compound  symmetry  theory  result
CaAuSb  P6_3mc, #186  r2SCAN meta-GGA  cell volume 150.8 Å³; number of formula units Z 2; volume per atom 25.13 Å³
MnFePd3Ni3  Amm2, #38  DFT (PBEsol)  cell volume (Z = 2) 200.5 Å³; volume per atom 12.53 Å³
Li5GaO4  P2/m, #10  HSE06 hybrid DFT  cell volume 81.45 Å³; number of formula units Z 1
TiW2SnS8  C2/m, #12  DFT (PBE)  cell volume (Z = 2) 508.8 Å³